Simulation summary

formula; space group; theory; result
orthorhombic Ga2GeO5; Pnnm, orthorhombic; r²SCAN; "volume of the unit cell (32 atoms) 395.6 Å³; volume per atom 12.36 Å³"
orthorhombic La-Ru-Pd compound La2Ru3Pd4; Fmmm, orthorhombic; GGA-PBEsol; cell volume (36 atoms) 641.0 Å³